DFT results

CdAl2SiO6 [C2/c] | r2SCAN | effective mass of holes in a direction inclined at 16° to [10−1] 7.7 m₀ | effective mass of holes in a direction inclined at 10° to [101] 15 m₀ | m_h* (∥ b) 45 m₀
Fe(HF2)F2 [C2/c] | r2SCAN+U+rVV10 shifted to the HSE06 gap | direct absorption onset at α = 1 μm⁻¹ 5.24 eV | theoretical E_onset − E_g 0.06 eV | direct absorption onset at α = 10 μm⁻¹ 5.51 eV | direct optical absorption coefficient α at λ = 589 nm 0.00 per μm | maximum theoretical PV efficiency for a 0.5-micrometer-thick absorber (direct absorption only) 0.0 %
non-crystalline Hf0.71Al0.22Ti0.07O1.89 | r2SCAN+rVV10 (remark: a learned potential made the glass) | high-frequency relative permittivity (ε_∞) 4.14 | static permittivity ε_s 17.8
amorphous B52Mg20Ca14Zr14 oxide | r2SCAN (remark: a learned potential made the glass) | ε(0) 9.835
HfIrAg [Cmcm] | r2SCAN | θ_D from elastic constants 246.5 K
Ca2Ge0.125Si0.875O4 [Pnma], statistically disordered mixed crystal | r2SCAN | formation enthalpy -3.26 eV/atom
LaMg6Ag [R-3m] | r2SCAN | bare conduction-electron plasma energy E_p 3.93 eV | minimum unscreened ħω_p over polarizations 3.69 eV | lowest bulk plasmon energy 10.70 eV | plasmonic quality factor −ε_1/ε_2 at 633 nm 0.76 | solar absorptance of an opaque sample 30 % | daylight transmittance of a 10 nm film 20 %
In3Ga5Se5S3 [P3m1] | PBEsol+D3(BJ) | theoretical direct band gap 0.747 eV
Hg2SO4 (mercury(I) sulfate) [P2/c] | r2SCAN+rVV10 shifted to the HSE06 gap | refractive index in the long-wavelength limit 1.97 | clamped-ion dielectric permittivity ε(∞) 3.87 | real part of the complex refractive index at 589 nm 2.03 | optical birefringence (λ → ∞) 0.308 | birefringence value (Δn) at λ = 589 nm 0.363 | V_d 22; vs measured: refractive index 1.81 (at 589 nm, middle principal value)
CeCoH6 [R-3m] | r2SCAN | magnetic moment 0.12 μB per atom
non-crystalline Ag25Ge9Te66 | r2SCAN+rVV10 (remark: a learned potential made the glass; this method failed its lab check; its conductivities tend to be low) | harmonic (Allen-Feldman) thermal conductivity at 600 K 0.171 W/(m K)
Na2CdPb [F-43m] | r2SCAN | average net Bader charge per Na atom 0.78 e | average net Bader charge per Cd atom -0.43 e | average net Bader charge per Pb atom -1.14 e